DFT results

The Al(Zn) defect in ZnSiAsP (space group I212121, #24) was studied in r²SCAN with HSE06 band edges, where its (1+/0) donor level above the valence band equals 1.78 eV and its (1+/0) donor level below the conduction band equals 0.04 eV.
Within DFT (r2SCAN), LuSi2TaO8 (space group I-4m2, #119) is found to have an atomic volume of 10.8 Å³ per atom.
Within DFT (r2SCAN), LaNi4Pb (space group Cmmm, #65) is found to have a calculated E_gap of 0.00 eV.
Within DFT (PBEsol), the (110) surface of Cs2SeCl6 (space group Fm-3m) (10.9 Å film) is found to have a calculated E_gap of 2.65 eV.
Within vdW-DF3-opt2, cubic perovskite BaMoO3 (space group Pm-3m) is found to have a density ρ of 7.12 g cm⁻³, an energy above the lowest-energy combination of other phases of -43 meV atom⁻¹ and a N(EF) of 0.38 per eV per atom. In experiments on it, the density is 7.08 g/cm³ (cubic perovskite, theoretical density).
Within DFT (r2SCAN), ScRhGa5 (space group P4/mmm, #123) is found to have an absorptive part of the interband relative permittivity at 3 eV of 18 and an absorptive part of the interband relative permittivity at 5 eV of 9.4.
antiferroelectric Pb2MgWO6 was studied in DFT (r2SCAN), where its C44 equals 64.3 GPa, its C55 equals 48.1 GPa and its C66 equals 71.9 GPa.
Within r²SCAN+rVV10, a (2 1 1) slab of Ta4Nb4Ru (space group I4/mmm, #139) is found to have a specific surface energy of 3.12 J/m2.
ordered Hf0.8Zr0.2Ru (space group P4/mmm, #123) was studied in DFT (r2SCAN), where its ΔHf equals -0.83 eV atom⁻¹.
La21Fe8Sn7C12 (space group Fm-3m) was studied in DFT (r2SCAN), where its magnetic moment per atom equals 0.00 μB/atom.
Within DFT (r2SCAN), Ca2Ta2O7 (space group Cmcm, #63) is found to have a ratio of bulk to shear moduli (K/G) of 2.00, a longitudinal wave speed cL of 6.33 km s⁻¹, a vt of 3.47 km s⁻¹, a Debye sound velocity vD of 3.87 km s⁻¹, a ΘD of 485 K and a minimum lattice contribution to the thermal conductivity of 1.3 W/mK.
Within r²SCAN+U, Y3CoO6 (space group Cmc21) is found to have a band-gap shift per unit pressure of -4.9 meV/GPa, a calculated band-gap deformation potential dE_g/d ln V of 0.70 eV, a calculated slope of the minimum direct gap vs. ln(V/V0) of 0.54 eV, a d ln M/d ln V of 0.03 and a K of 141 GPa.
Sc2At2Cl (space group C2/m) was studied in r²SCAN+rVV10 (remark: One compound that might be among its lowest competing phases, Sc12At25 (structure by analogy, space group P-1, with 74 atoms in its primitive cell), went uncalculated, so the energy above the hull may be too low), where its E_hull equals 9 meV atom⁻¹.
NiTa2Te2O10 (space group P-1, #2) (at 300 kelvin) was studied in r²SCAN+U, where its phonon frequency below which 50% of the heat is carried for a grain size of 100 nm equals 66 cm^-1 and its phonon frequency below which 90% of the heat is carried for a grain size of 100 nm equals 320 cm^-1.
Co2MnGa (space group Pm-3m) was studied in PET-OMat-S (machine-learned potential), where its atomic volume equals 11.7 Å³ per atom.
Within hybrid DFT (HSE06), Rb2VCl5 (space group Fmm2, #42) is found to have a maximum absolute local magnetic moment on V (atomic-sphere integration) of 1.68 μB.